Computed values

Ni16ScTi7O32 (P-43m) | HSE | cell volume V (Z = 1): 581.8 Å³
tetragonal CuInO3Sr2Te (P4/nmm) | MACE-MPA-0 (machine-learned potential) | cell volume V: 300.0 Å³ | number of atoms in the cell: 16 | volume per atom: 18.75 Å³
tetragonal calcium wolframate | DFT-LDA | cell volume V: 294.0 Å³ | number of formula units Z: 4 | volume per atom: 12.25 Å³
triclinic O14Te2Tl2U3 (P-1) | r²SCAN | cell volume V: 373.6 Å³ | number of atoms in the cell: 21
orthorhombic BCNb3 (Pmc21) | GGA-PBEsol | cell volume V (10 atoms): 119.8 Å³ | volume per atom: 11.98 Å³
monoclinic Cr2LiO12P3 (Cc) | HSE | cell volume V: 830.2 Å³ | number of formula units Z: 4
Na2AlGaSe4 (I-42m) | vdW-DF-C09 | cell volume V: 359.1 Å³ | number of atoms in the cell: 16
orthorhombic BiI4La3O4 (Pmm2) | r²SCAN | cell volume V (12 atoms): 325.8 Å³ | volume per atom: 27.15 Å³
TaS2 (Pa-3) | DFT-LDA | cell volume V (12 atoms): 210.6 Å³
orthorhombic Al4InRh6Sn (Immm) | r²SCAN | cell volume V (48 atoms): 697.9 Å³
orthorhombic Bi2NpO8Y (Cmmm) | r²SCAN | cell volume V (24 atoms): 382.1 Å³
NaAuIn2 (Cmcm) | optB86b-vdW | cell volume V (Z = 4): 373.9 Å³ | volume per atom: 23.37 Å³
La3Pd2Au3 (Cmcm) | r²SCAN | cell volume V (Z = 4): 770.6 Å³ | volume per atom: 24.08 Å³
monoclinic C7H4F2Se (P21/m) | rVV10 | cell volume V: 373.8 Å³ | number of atoms in the cell: 28
ZnTi5N6 (C2/m) | r²SCAN | cell volume V: 229.0 Å³ | number of formula units Z: 2
orthorhombic Hf3N5Ti (Cmc21) | r²SCAN | cell volume V: 409.3 Å³ | number of formula units Z: 4